At the r²SCAN level, O substituting for P (next to 4 Cu and 3 Zr) in Zr2Cu2P3 (P-1) (1 in 12) shows a substitution energy of -1.35 eV.
According to r2SCAN+D3(BJ), an As atom occupying a P lattice site (site 4 of 7) in Al6BP7 (R3m, #160) (1 in 21) has a substitution energy of 0.37 eV.
At the r²SCAN level, Ir substituting for In in rock-salt InAs (Fm-3m) (1 in 16) (remark: doubtful) shows a substitution energy of -0.13 eV.
At the LDA level, Te substituting for P in Al4N3P (P3m1) (1 in 4) (remark: doubtful: it includes the strain energy of another functional's geometry) shows a substitution energy of 2.01 eV.
At the SOGGA11 level, Mg substituting for Sc (8-fold site) in YSc4Ir5 (P4/mmm) (1 in 16) shows a substitution energy of 1.19 eV.
According to PBEsol, Ag substituting for Pb (site 2 of 2) in Pb3CdTe4 (Cmmm) (1 in 12) has a substitution energy of 1.34 eV.
At the PBEsol level, Ca substituting for Y in YHfCo4 (F-43m) (1 in 4) shows a substitution energy of 1.15 eV.
At the LDA level, substitutional Zr in body-centered cubic sodium (1 in 32) (remark: doubtful: it includes the strain energy of another functional's geometry) shows a substitution energy of 3.24 eV.
According to HSE06, an Ir atom occupying a Co lattice site in cubic Laves phase Co2Ti (1 in 16) has a substitution energy of -1.42 eV.
At the PET-MAD-S 1.6+D3(BJ) (machine-learned potential) level, a Mg atom occupying a Ga lattice site (next to 4 Sb) in AlGa3AsSb3 (Pmm2, #25) (1 in 12) shows a substitution energy of 0.32 eV.
At the r2SCAN+SOC level, a Hg atom occupying an Al lattice site (next to 5 Al, 4 Co and 1 Sc) in Al8Co4Sc (Immm, #71) (1 in 16) (remark: doubtful: it includes the strain energy of another functional's geometry) shows a substitution energy of 1.29 eV.
According to HSE06, a Zn atom occupying a Fe lattice site (next to 3 Co, 7 Fe and 4 Ga) in Ga2CoFe4 (R-3m, #166) (1 in 16) (remark: doubtful: it includes the strain energy of another functional's geometry) has a substitution energy of 0.01 eV.
At the r²SCAN level, an Ir atom occupying a Sc lattice site in 2H-CuScO2 (P6_3/mmc, #194) (1 in 8) shows a substitution energy of 8.35 eV.
According to r2SCAN+SOC, a Re atom occupying a Si lattice site in ThSi2-type yttrium disilicide (1 in 20) (remark: doubtful: it includes the strain energy of another functional's geometry) has a substitution energy of -0.14 eV.
According to BEEF-vdW, a Ni atom occupying a Co lattice site in CoIrW2 (P4/mmm, #123) (1 in 8) (remark: doubtful: it includes the strain energy of another functional's geometry) has a substitution energy of -0.06 eV.
According to N12, a vanadium atom occupying a Zn lattice site in spinel zinc gallate (Fd-3m, #227) (1 in 4) (remark: doubtful: it includes the strain energy of another functional's geometry) has a substitution energy of 1.23 eV.
According to r²SCAN, a Zn atom occupying an In lattice site in Al2GaInO6 (R3m, #160) (1 in 4) has a substitution energy of 2.30 eV.
At the PBEsol level, a Cr atom occupying a Mo lattice site in RhMoTaTi (F-43m, #216) (1 in 8) shows a substitution energy of 0.51 eV.
At the mBEEF level, As substituting for S (site 3 of 5) in Zn7S5Te2 (P1) (1 in 10) (remark: doubtful: it includes the strain energy of another functional's geometry) shows a substitution energy of 2.19 eV.
At the HSE06 level, a Cu atom occupying a Sn lattice site in ilmenite-type zinc metastannate (1 in 8) (remark: doubtful: it includes the strain energy of another functional's geometry) shows a substitution energy of 6.24 eV.
According to TPSS, an As atom occupying a P lattice site in AgScP2O7 (C2, #5) (1 in 6) (remark: doubtful: it includes the strain energy of another functional's geometry) has a substitution energy of 3.94 eV.
According to HSE06, a W atom occupying a Ti lattice site (site 2 of 3) in Ga2TaTi3N2 (P3m1, #156) (1 in 12) has a substitution energy of 2.44 eV.
According to HSE06+D3(BJ), a Nb atom occupying a Hf lattice site in Hf2PSe2 (R-3m, #166) (1 in 14) has a substitution energy of 1.34 eV.
At the r²SCAN level, a Cd atom occupying a Zn lattice site in ZnMg2O3 (P4_2/mmc, #131) (1 in 8) shows a substitution energy of 1.07 eV.